Within PBEsol, O4 Ta1 Ti1 (P2/c) is found to have a net magnetic moment μ of 0.16 Bohr magnetons per atom.
Cd1 Cl5 Fe1 Tl1 (C2/c) was studied in r²SCAN+U+rVV10, where its density-of-states mass of conduction electrons equals 17 m_0, its effective DOS N<sub>c</sub> (T = 300 K) equals 1.8e+21 cm^-3, its E(next same-spin CB) − E(lowest CB) equals 0.00 eV, its hole mass equals 24 m_0, its valence-band density-of-states effective mass equals 13 m_0 and its effective density of states for holes at T = 300 K equals 1.2e+21 cm^-3.
B2 Ni1 Ta1 (Pnma) was studied in r²SCAN, with independent particles, where its film extinction coefficient at 248 nm equals 2.22 and its n<sub>film</sub>(248 nm) equals 2.41.
ScFe2Pd9 (P4/mmm) was studied in r2SCAN, where its scandium 3d density of states at the Fermi energy per eV per scandium atom equals 0.24, its iron 3d density of states at the Fermi energy per eV per iron atom equals 0.32 and its palladium 4d density of states at the Fermi energy per eV per palladium atom equals 0.45.
Ge2 In1 La2 (P4/mbm) was studied in r2SCAN, where its La root mean square displacement (1D RMSD) at 298 K equals 0.092 Å, its In root mean square displacement (1D RMSD) at 298 K equals 0.119 Å and its Ge root mean square displacement (1D RMSD) at 298 K equals 0.101 Å.
Within r²SCAN + SOC, electrons in CsK(ClO4)2 (R-3m) is found to have a Seebeck coefficient (1e+18 cm⁻³ doping, 600 K) of -511 μV K⁻¹, a Seebeck coefficient (1e+19 cm⁻³ doping, 600 K) of -315 μV K⁻¹ and a Seebeck coefficient (1e+20 cm⁻³ doping, 600 K) of -137 μV K⁻¹.
Within r2SCAN, ordered SrAu<sub>2</sub>Sn<sub>0.5</sub>Si<sub>1.5</sub> (P-4m2) is found to have a principal component of the electric field gradient at the strontium site of 2.45 ×10²¹ V/m², a strontium electric field gradient (EFG) asymmetry parameter of 0.09, a Sr quadrupolar coupling constant C<sub>Q</sub> (absolute value) of 18.1 MHz, a position of the highest-frequency peak in the strontium NQR spectrum of 3.01 MHz, a principal component of the electric field gradient at the tin site of -15.1 ×10²¹ V/m² and a tin electric field gradient (EFG) asymmetry parameter of 0.00.
Within PET-MAD-S 1.6 (machine-learned potential), Cd2PtAg (P4/mmm) is found to have an elastic stiffness constant C<sub>44</sub> of 40.58 GPa, a VRH Poisson's ratio of 0.355, a longitudinal sound velocity v<sub>l</sub> (polycrystalline) of 3.291 km/s, a polycrystalline transverse sound velocity of 1.562 km/s and a Debye temperature from elastic constants of 199.7 K.
indium(II) sulfide (R-3m) was studied in r²SCAN+rVV10, where its c<sub>v</sub> at 298 K equals 0.313 J g⁻¹ K⁻¹.
Ni1 Ti2 Zn1 (P4/mmm) was studied in r2SCAN, where its imaginary part of the interband dielectric function at 3 eV equals 16 and its imaginary part of the interband dielectric function at 5 eV equals 9.4.
Within r²SCAN+rVV10, Ge<sub>44</sub>Te<sub>28</sub>Se<sub>28</sub> glass (remark: a learned potential made the glass; this method failed its lab check; its conductivities tend to be low) is found to have a κ<sub>AF</sub>(300 K) of 0.172 W/m-K and a 300 K thermal diffusivity of 0.126 mm²/s.
Within r2SCAN, N substituting for C in Ta4GaAlC2 (P-6m2) (1 in 8) is found to have a ΔE<sub>sub</sub> of -0.30 eV.
Within HSE06, C<sub>26</sub>H<sub>30</sub>O<sub>10</sub> (P-1) is found to have a computed direct gap E<sub>g</sub>^dir of 3.18 eV and a computed E<sub>g</sub>^SOC of 3.17 eV.
Ag1 Al1 Se4 Si1 (I-4) (at 600 K) was studied in r²SCAN+rVV10, where its single-grain lattice thermal conductivity κ<sub>l</sub> (a axis, 100 nm grain) equals 0.81 W/m-K, its b-axis lattice thermal conductivity of a single 100 nm grain equals 0.81 W/m-K and its lattice contribution to the thermal conductivity along c within one grain of size 100 nm equals 0.79 W/m-K.
Interstitial H in Al<sub>28.57</sub>Mg<sub>14.29</sub>O<sub>57.14</sub> glass (at.%) was studied in HSE06 (remark: this method missed its lab check; a learned potential made the glass; only 3 of 6 sites gave a value), where its standard deviation over sites of the vertical charge transition level above the VBM, charge 0 to +1 equals 1.96 eV.
Within vdW-DF-cx, C6H6S6 (P21/c) is found to have an effective mass of electrons of 1.63 m_0.
Hg1 K6 Se4 (P6<sub>3</sub>mc) was studied in r²SCAN+rVV10 and r²SCAN (remark: signs depend on the cell's orientation), where its d<sub>15</sub> equals 4.9 pC/N, its d<sub>31</sub> equals 12.8 pC/N and its d<sub>33</sub> equals -37.4 pC/N.
In1 Sc2 Ti1 (Cmcm) was studied in r2SCAN, where its B<sub>0</sub> equals 74 GPa.
Na2 Rb2 Te4 Zr1 (C222) was studied in HSE06, where its computed VBM–CBM gap equals 2.37 eV.
rock-salt tin antimonide was studied in r²SCAN+rVV10, where its G equals 33.4 GPa and its E equals 84.9 GPa.
F5 Fe3 O1 (Pm) was studied in r²SCAN+U, where its E_above_hull equals 27 meV atom⁻¹ and its volumetric mass density equals 4.37 g/cm³.
Y2ScN3 (P-3m1) was studied in r2SCAN, where its occupation n_4d per Y atom equals 1.4, its occupied Y 4d band center relative to the valence band maximum equals -2.19 eV, its occupation n_3d per Sc atom equals 1.3, its occupied Sc 3d band center relative to the valence band maximum equals -2.09 eV, its occupation n_2p per N atom equals 4.2 and its occupied N 2p band center relative to the valence band maximum equals -2.00 eV.
Within r2SCAN, Ag7 Zn3 (C2/m) is found to have an unscreened intraband plasma energy of 8.28 eV, a minimum principal-axis bare plasma energy ħω_p,min of 7.84 eV, a localized surface plasmon resonance quality factor −ε<sub>1</sub>/ε<sub>2</sub> at 633 nm of 4.3, a solar absorptance of an opaque sample of 14 %, a light transmittance τ<sub>v</sub> of a 10 nm layer of 46 % and a width of the photon-energy range with hyperbolic dispersion of 0.00 eV.
BaSr5As3 (P1) was studied in r2SCAN (remark: the magnetic order is undecided), where its highest magnetic moment on any atom equals 0.10 μ_B and its μ<sub>0M</sub> equals 0.02 T.
Within r2SCAN, Cu2 La1 Sn1 (Pmmn) is found to have a Fermi-level DOS including spin-orbit effects of 0.43 per eV per atom.
Within r2SCAN, Cu2 Ni5 Pd4 (P-1) is found to have a computed VBM–CBM gap of 0.00 eV.
Within r²SCAN+U, copper(II) hexafluorotitanate (I4/mmm) is found to have a principal component of the electric field gradient at the copper site of 31.5 ×10²¹ V/m², a copper electric field gradient (EFG) asymmetry parameter of 0.00, a Cu quadrupolar coupling constant C<sub>Q</sub> (absolute value) of 167 MHz, a position of the highest-frequency peak in the copper NQR spectrum of 83.7 MHz, a principal component of the electric field gradient at the titanium site of 3.43 ×10²¹ V/m² and a titanium electric field gradient (EFG) asymmetry parameter of 0.00.
In(101) on Al2O3(100) (β-gallia structure) was studied in r²SCAN+rVV10, where its metal–substrate distance equals 3.21 Å.
A neutral Fe monovacancy in Ba1 Fe1 P1 (P4/nmm) (24-atom cell) was studied in TM, where its DOS near E<sub>F</sub> (about ±0.4 eV) equals 0.832 states/eV per atom.
Ca4PAsO (I4mm) was studied in r2SCAN, where its ΔE<sub>f</sub> equals -1.93 eV/atom.
Br5 K1 Mg1 Zn1 (C2/c) was studied in r²SCAN+rVV10, where its ΔE(VB1–VB2) equals 0.00 eV.
Within HSE06 + SOC, the In<sub>x</sub>Ga<sub>1−x</sub>As (x = 0.875)/AlAs<sub>1−x</sub>Sb<sub>x</sub> (x = 0.6875) heterojunction on InP(110) is found to have a CBO (AlAs<sub>0.3125</sub>Sb<sub>0.6875</sub> − In<sub>0.875</sub>Ga<sub>0.125</sub>As) of 0.842 eV, a VBO (In<sub>0.875</sub>Ga<sub>0.125</sub>As − AlAs<sub>0.3125</sub>Sb<sub>0.6875</sub>) of -0.072 eV, a computed band gap of In<sub>0.875</sub>Ga<sub>0.125</sub>As of 0.410 eV and a computed band gap of AlAs<sub>0.3125</sub>Sb<sub>0.6875</sub> of 1.180 eV.